orthorhombic Ti$_{3}$Ru in Cmcm was studied in DFT-HSE06, where its volume equals 16 Å3/atom.